Simulation summary

TiNiAl in P-62m was studied in r2SCAN, where its shear modulus equals 77.0 GPa, its Young's modulus equals 199 GPa, its Poisson ratio equals 0.29, its density equals 5.33 g/cm³, its hydrostatic bulk modulus equals 156 GPa and its universal anisotropy index equals 1.5. Within r²SCAN+rVV10, CsNaHgS2 in Cmme is found to have a shear modulus of 10.2 GPa, a Young's modulus of 26.1 GPa, a Poisson ratio of 0.28, a density of 4.73 g/cm³, a hydrostatic bulk modulus of 19.7 GPa and a universal anisotropy index of 0.36.